{"compound": "rhombohedral SiGe", "space_group": "No. 166", "method": "PET-OMat-S (machine-learned potential)", "unit-cell volume (hexagonal axes) [Å³]": 263.6, "number of formula units Z": 6, "volume per atom [Å³]": 21.96}